Formula & Space group & Method & Electrons per atom (filled shells, C 2p) & Band centre from the valence band top (filled shells, C 2p) [eV] & Electrons per atom (filled shells, H 1s) & Band centre from the valence band top (filled shells, H 1s) [eV] & Electrons per atom (filled shells, O 2p) & Band centre from the valence band top (filled shells, O 2p) [eV] \\
\hline
C₁₅HClF₁₀N₂O₂ & Cmc2₁ & r2SCAN+rVV10 & 2.2 & -5.77 & 0.6 & -5.84 & 4.6 & -3.19 \\